{"formula": "orthorhombic BrCa3Cl5", "sg": "Amm2", "xc": "optB88-vdW", "cell volume (18 atoms) [Å³]": 437.1}
{"formula": "Al48Ge11SiO96", "sg": "C2/m", "xc": "r2SCAN", "cell volume [Å³]": 3073, "number of atoms in the cell": 312}
{"formula": "orthorhombic TaNb2N5 (tantalum niobium nitride)", "sg": "Cmc2_1", "xc": "PBEsol", "cell volume (32 atoms) [Å³]": 405.2, "volume per atom [Å³]": 12.66}
{"formula": "cubic AlBaLaO6Ti", "sg": "F-43m", "xc": "MACE-MPA-0 (machine-learned potential)", "cell volume (40 atoms) [Å³]": 482.4, "volume per atom [Å³]": 12.06}
{"formula": "monoclinic GeNi2Si", "sg": "P2_1/m", "xc": "PBEsol", "unit cell volume [Å³]": 99.76, "number of formula units Z": 2, "volume per atom [Å³]": 12.47}
{"formula": "Y2ZrIr3", "sg": "P4/mmm", "xc": "PET-MAD-S 1.6 (machine-learned potential)", "cell volume V [Å³]": 116.3, "number of atoms in the cell": 6, "volume per atom [Å³]": 19.39}
{"formula": "ZrNbTi2N4", "sg": "Pmm2", "xc": "PBEsol", "unit cell volume (Z = 1) [Å³]": 81.65}
{"formula": "orthorhombic Ho-Ni-Pb compound Ho2Ni2Pb", "sg": "Cmmm", "xc": "r2SCAN", "unit-cell volume (10 atoms) [Å³]": 202.6, "volume per atom [Å³]": 20.26}
{"formula": "C7H8Se", "sg": "P21", "xc": "PET-OMat-S+D3(BJ) (machine-learned potential)", "remark": "doubtful: it relaxed to a cell whose proportions differ from the given one's by over 8%", "unit cell volume (Z = 2) [Å³]": 336.4}
{"formula": "orthorhombic VFeB2 (vanadium iron boride)", "sg": "Amm2", "xc": "SevenNet-0 (machine-learned potential)", "remark": "doubtful: it relaxed to a cell whose proportions differ from the given one's by over 8%", "cell volume [Å³]": 68.90, "number of atoms in the cell": 8, "volume per atom [Å³]": 8.612}
{"formula": "cotunnite-type barium hydride", "xc": "revTPSS", "cell volume [Å³]": 218.5, "number of atoms in the cell": 12, "volume per atom [Å³]": 18.21}
{"formula": "orthorhombic SSe2Te2Zn5", "sg": "Imm2", "xc": "CHGNet 0.3.0 (machine-learned potential)", "volume of the unit cell [Å³]": 505.7, "number of atoms in the cell": 20}